DFT results

Q: What does r²SCAN+rVV10 give for Cs2AgTaSe4 (Imm2)?
A: The net magnetic moment is 0.00 μB per formula unit.

Q: What does DFT (PBEsol) give for manganese sulfide (MnS₂) (Pa-3) (remark: other calculations of this phase find no net moment)?
A: The net magnetic moment is 1.00 μB per formula unit.